Task: estimate the DFT (PBEsol) result for L12 Pt<sub>3</sub>Y (No. 221).
Answer: magnetic moment 0.0 μB/atom

Task: estimate the r2SCAN meta-GGA result for CePu4Co3 (P4/mbm).
Answer: magnetic moment 0.0 μB/atom

Task: estimate the DFT-LDA result for NiAuFe (No. 107).
Answer: magnetic moment 1.1 μB/atom

Q: What does r2SCAN+rVV10 give for AlSbO<sub>3</sub> (No. 129)?
A: The magnetic moment is 0.0 μB/atom.

Task: estimate the r2SCAN+rVV10 result for SnCdCuAgSe<sub>4</sub> (No. 82).
Answer: magnetic moment 0.0 μB/atom

Q: What does r2SCAN+rVV10 give for InAlTe3 (Cc)?
A: The magnetic moment is 0.0 μB/atom.

Task: estimate the r2SCAN+U result for Co<sub>2</sub>Na<sub>2</sub>F<sub>7</sub> (No. 12).
Answer: magnetic moment 0.1 μB/atom

Task: estimate the HSE12s result for ZrCrCN (No. 160) (remark: not the ground state).
Answer: magnetic moment 0.7 μB/atom

Task: estimate the r2SCAN+U result for NpMnKO<sub>6</sub> (No. 149).
Answer: magnetic moment 0.3 μB/atom

Task: estimate the r2SCAN meta-GGA result for NiMoTi<sub>2</sub> (No. 225) (same cell size and shape as Ti<sub>2</sub>MoAl).
Answer: magnetic moment 0.0 μB/atom

Task: estimate the r2SCAN meta-GGA result for Co<sub>4</sub>Mo<sub>4</sub>Si<sub>7</sub> (No. 139).
Answer: magnetic moment 0.0 μB/atom

Task: estimate the r2SCAN meta-GGA result for Mn<sub>4</sub>Y<sub>3</sub>Ge<sub>4</sub> (No. 71).
Answer: magnetic moment 0.0 μB/atom